GFN1-xTB (tight binding) predicts that trigonal ordered Sn₀.₂₅Si₀.₂₅Ge₀.₅ in P3m1 has a cell volume V (4 atoms) of 102.2 Å³ and a volume per atom of 25.55 Å³.
r2SCAN+U predicts that triclinic Ba11 Bi1 Cu6 O36 W6 in P1 has a cell volume V of 816.6 Å³ and a number of atoms in the cell of 60.
HSE06 predicts that tetragonal BaCoNiP₂ (barium cobalt nickel phosphide) in I-4m2 has a cell volume V (10 atoms) of 181.0 Å³.
HSE06 gives monoclinic Cu2 Mg1 S4 Si1 in Pc a cell volume V of 304.3 Å³ and a number of formula units Z of 2.
MEAM (force field) predicts that face-centered cubic aluminum has a cell volume V (4 atoms) of 66.17 Å³.
B3LYP gives topaz-OH (Al₂SiO₄(OH)₂) in Pnma a cell volume V (44 atoms) of 364.8 Å³.
r2SCAN predicts that Ta3Al2C in P4132 has a cell volume V (Z = 4) of 351.6 Å³.
r2SCAN predicts that monoclinic As2 Cd2 P1 Sb1 Si2 in C2 has a cell volume V (16 atoms) of 394.8 Å³.
PBEsol predicts that Rb4HCl3 in Cmmm has a cell volume V (Z = 2) of 533.2 Å³.
rMS-RPBEl gives cubic niobium monoxide in Pm-3m a cell volume V (6 atoms) of 75.31 Å³ and a volume per atom of 12.55 Å³.
PBEsol predicts that orthorhombic CaScPt₂ intermetallic in Amm2 has a cell volume V (8 atoms) of 159.3 Å³.
PBEsol predicts that V2MoGe6 in C222 has a cell volume V of 260.0 Å³ and a number of atoms in the cell of 18.